[AMSET (r²SCAN's bands fitted to HSE06's, with spin-orbit coupling)] Rb2Ca2TeO6 (space group C2/m): p-type carrier mobility at room temperature computed with AMSET = 1 cm² V⁻¹ s⁻¹, p-type PF_max (AMSET, 300 K) = 5.8 μW/(cm K²), Seebeck coefficient calculated with AMSET at room temperature and a hole concentration of 10¹⁹ cm⁻³ = 479 uV/K, AMSET-predicted p-type electrical conductivity at a carrier density of 10¹⁹ cm⁻³ and T = 300 K = 2 S/cm, peak p-type ZT at room temperature with an assumed lattice thermal conductivity = 0.15, second-best-axis μ_p at room temperature computed with AMSET = 1 cm² V⁻¹ s⁻¹
[AMSET (r²SCAN's bands fitted to HSE06's, with spin-orbit coupling)] Bi2Al4O9 (space group Pbam), temperature: 300, bands: hse06, carriers: holes, doping: 19: p-type carrier mobility at room temperature computed with AMSET = 9 cm² V⁻¹ s⁻¹, second-best-axis μ_p at room temperature computed with AMSET = 5 cm² V⁻¹ s⁻¹, polar optical phonon (POP) fraction of intrinsic hole scattering at room temperature = 99 %, hole POP scattering rate at room temperature (undoped crystal) = 111.0 per ps, AMSET-calculated mobility at room temperature for a hole concentration of 10¹⁹ cm⁻³ = 9 cm² V⁻¹ s⁻¹, AMSET-predicted p-type electrical conductivity at a carrier density of 10¹⁹ cm⁻³ and T = 300 K = 14 S/cm